First-principles data

| crystal | symmetry | system | method | result |
|---|---|---|---|---|
| HgP₂ | C2/m | - | HSE06 | theoretical band gap of the monolayer 0.48 eV |
| PtS | P4₂/m | missing platinum atom, site 2e at 0 0 0.25, in the growth that favours it most | r2SCAN with HSE06 band edges | defect formation energy E^f for a mid-gap Fermi level 1.57 eV |
| In(101) on MgSiN2(010) (β-NaFeO2 structure) | - | - | r2SCAN+rVV10 | interfacial distance 2.24 Å |
| La₃Ag₄Si₄ | Immm | - | r2SCAN | V/N 21.5 Å³/atom |